Simulation summary

When PbCdSe2 in Pmc21 is calculated with SG4, the cell volume per atom is 31 Å³ per atom.
When the (101) surface of calcium-ferrite-type CaGa2O4 in Pnma (ending in O (out of GaO) over O, Ga (out of GaO) and Ca, from the bulk band edges) is calculated with DFT-HSE06, the surface ionization potential is 8.4 eV.
We ran DFT-r2SCAN on SnCo4S8 in F-43m and found that its average second-order on-site IFC of Co atoms is 241 N/m, its average second-order on-site IFC of Sn atoms is 219 N/m and its average second-order on-site IFC of S atoms is 168 N/m.
When Ga3CoCr5 in P4/nmm is calculated with DFT-r2SCAN, the cell volume per atom is 13 Å³ per atom.
We ran r²SCAN+rVV10 on C31H16BF13N2 in P1 and found that its electron occupation of the 2p subshell per carbon atom is 2.6, its mean energy of the filled carbon 2p states measured from the valence band edge is -5.41 eV, its electron occupation of the 1s subshell per hydrogen atom is 0.7, its mean energy of the filled hydrogen 1s states measured from the valence band edge is -5.79 eV, its electron occupation of the 2p subshell per boron atom is 1.1 and its mean energy of the filled boron 2p states measured from the valence band edge is -7.01 eV.
We ran r²SCAN with HSE06 band edges on a Zr dopant on an Y site in CuYTeS in P21/c and found that its unpaired-spin count for q = +1 is 0.00 and its unpaired-spin count for q = 0 is 1.
When Pt2Sc in C2/m is calculated with DFT-r2SCAN, the DOS at the Fermi level (SOC included) is 0.46 per eV per atom and the binding energy per atom relative to free atoms (SOC included) is 5.91 eV atom⁻¹.
When half-Heusler RhScTe is calculated with DFT-PBEsol, the theoretical band-gap energy is 0.6 eV.
We ran DFT-r2SCAN on VFePt3 in C2/c and found that its Bader volume averaged over V sites is 9.3 Å³, its Bader volume averaged over Fe sites is 10.3 Å³ and its Bader volume averaged over Pt sites is 17.4 Å³.
We ran DFT-r2SCAN on Sn3GaPt2Sr2 in Cm and found that its ΔHf is -0.8 eV atom⁻¹.
When Ga7Bi24LuO48 in Cm is calculated with r²SCANh, the theoretical band-gap energy is 3.5 eV.
When conduction electrons in WCa2O5 in P21/c is calculated with r²SCAN + SOC, the S (300 K, doping 1e+18 cm⁻³) is -684 uV/K, the S (300 K, doping 1e+19 cm⁻³) is -487 uV/K, the S (300 K, doping 1e+20 cm⁻³) is -298 uV/K and the S (300 K, doping 1e+21 cm⁻³) is -136 uV/K.
When MoW3S3Se5 in P3m1 (under 4.5 GPa) is calculated with r²SCAN0, the theoretical band-gap energy is 1.5 eV.
When MgIn2Se2S2 in R-3m is calculated with r²SCAN+rVV10, the electron effective mass for density of states calculations is 0.17 mₑ, the 300 K effective density of conduction-band states NC is 1.8e+18 per cm³, the CB1–CB2 separation is 1.03 eV, the hole eff. mass is 2.7 mₑ, the density-of-states mass md* for holes is 8.1 mₑ and the effective density of states in the valence band at room temperature is 5.8e+20 per cm³.
We ran SevenNet-0 (machine-learned potential) on MgCd2SeTe2 in Immm and found that its ΔHf is -0.6 eV atom⁻¹.
When a Sb dopant on a Ge site in triclinic CaGe2O5 (at (0, 0, 0.5) on the 1b Wyckoff position) is calculated with DD-RSH-CAM, the (+/-) CTL above the VBM is 5.72 eV and the (+/-) CTL below the CBM is 0.63 eV.